Computed values

Q: What does r2SCAN+rVV10 shifted to the HSE06 gap give for MgCdTe2 (space group P-4m2)?
A: The refractive index at long wavelengths is 2.46, the electronic permittivity is 6.04, the refractive index at 589 nm is 2.69, the birefringence at long wavelengths is 0.001, the birefringence at 589 nm is 0.008 and the onset of direct absorption at 1 per μm is 2.40 eV.

Q: What does hybrid DFT (HSE06) give for C12H8Br2MnN4 (space group Pnnm)?
A: The electronic permittivity is 2.82, the refractive index is 1.68, the birefringence is 0.240, the reflectance below the gap is 0.064 and the electronic polarisability is 32.2 Å³ per formula unit.

Task: estimate the DFT (r2SCAN) result for Cu3Ag (space group P4/nmm).
Answer: permittivity at 633 nm (ε1) -12 and permittivity at 633 nm (ε2) 6.8

Q: What does DFT (r2SCAN) give for ScHf2NbN4 (space group P2/m)?
A: The shear modulus is 166 GPa, the Young's modulus is 413 GPa, the Poisson ratio is 0.24, the density is 10.1 g/cm³, the hydrostatic bulk modulus is 268 GPa and the universal anisotropy index is 0.37.

Q: What does DFT (r2SCAN) give for Y3Rh2Ga3 (space group Cmcm)?
A: The resistivity times mean free path along worst axis is 45.6 ×10⁻¹⁶ Ω m².

Q: What does LC-ωPBE give for ordered CdS0.5Te0.5 (space group R3m)?
A: The calculated smallest direct gap is 5.355 eV.

Q: What does r2SCAN+rVV10 give for Rb2Na2BaSb2 (space group R-3m)?
A: The electron density of states mass is 0.17 m_e, the effective density of conduction states at 300 K is 1.8e+18 per cm³, the distance to the next conduction band is 1.08 eV, the hole mass is 1.2 m_e, the hole density of states mass is 2.5 m_e and the effective density of valence states at 300 K is 9.9e+19 per cm³.

Task: estimate the DFT-PBEsol result for kyanite (Al2SiO5) (space group P-1) (-1.2% biaxial strain in the (100) plane).
Answer: electron effective mass 0.41 electron masses

Q: What does PBEsol+U give for AgBiFe2O6(O2) (space group P1) (remark: signs depend on the cell's orientation)?
A: The piezoelectric strain coefficient (d31) is 2.9 pC/N, the piezoelectric strain coefficient (d32) is 0.5 pC/N, the piezoelectric strain coefficient (d33) is -4.8 pC/N, the piezoelectric strain coefficient (d34) is 4.5 pC/N, the piezoelectric strain coefficient (d35) is 5.5 pC/N and the piezoelectric strain coefficient (d36) is 14.0 pC/N.

Task: estimate the r2SCAN with HSE06 band edges result for N on the O site (N_O) in double perovskite Ba2TmNbO6 (defect formation energy minimized over growth conditions) (remark: further charges may be stable).
Answer: formation energy with Fermi level at valence band top (charge 0) 2.10 eV and formation energy with Fermi level at valence band top (charge -1) 3.83 eV

Q: What does DFT (r2SCAN) give for monoclinic Mg4Zn7?
A: The unscreened plasma energy of free electrons is 3.33 eV, the least unscreened plasma energy over polarisations is 3.07 eV, the lowest plasmon is 11.99 eV, the plasmonic quality −ε1/ε2 at 633 nm is 0.82, the sunlight absorbed by an opaque piece is 21 % and the daylight through a 10 nm film is 10 %.

Q: What does r2SCAN with HSE06 band edges give for Zn on In's site in In2S3 (space group I41/amd) (site 8e at 0 0.25 0.2)?
A: The transition level above valence band (0/-1) is 0.55 eV and the transition level below conduction band (0/-1) is 1.32 eV.